First-principles data

ZrNbCr2Ge2 (space group P4mm); PBEsol+DMFT; electronic specific heat coefficient C<sub>el</sub>/T 44.112 mJ/(mol K²)